DFT results

r²SCAN run on Heusler ScCu2In finished: conventional cell volume (Z = 4) = 257.9 Å³
r²SCAN run on ZrSc5Fe4Cu2 [I4/mmm] finished: volume of the unit cell (Z = 2) = 378.2 Å³
PBEsol run on rhombohedral Sr4N2HI [No. 166] finished: cell volume (hexagonal axes, Z = 3) = 541.6 Å³, volume per atom = 22.57 Å³
HSE06 run on CsRb3S2 [P-4m2] finished: volume of the unit cell = 245.5 Å³, number of formula units Z = 1
PBEsol run on RhNiCu2 [Pmm2] finished: unit cell volume (4 atoms) = 47.04 Å³
r²SCAN run on CaIrO3-type MgGeO3 finished: unit cell volume (20 atoms) = 181.8 Å³
SevenNet-0 (machine-learned potential) run on tetragonal Nd2CoO4 [No. 139] finished: volume of the unit cell (14 atoms) = 187.3 Å³
r²SCAN run on PbO2 [I41/amd] finished: cell volume = 192.1 Å³, number of atoms in the cell = 12
r²SCAN run on tetragonal Pt6Pb2P [No. 139] finished: unit cell volume (18 atoms) = 323.3 Å³
PET-OMAD-S (machine-learned potential) run on hexagonal Ti2CN [No. 187] finished: conventional cell volume = 45.52 Å³, number of formula units Z = 1
r²SCAN run on tetragonal Cs2TeO4 [No. 121] finished: cell volume V = 472.1 Å³, number of formula units Z = 2, volume per atom = 33.72 Å³
PBE run on rhombohedral HfZr4S10 [No. 166] finished: unit cell volume (hexagonal axes) = 917.2 Å³, number of formula units Z = 3, volume per atom = 20.38 Å³